Calculated properties

YAlO3 (R-3c, #167) by DFT-LDA => volume of the conventional unit cell (hexagonal axes) 293.9 Å³, number of atoms in the cell 30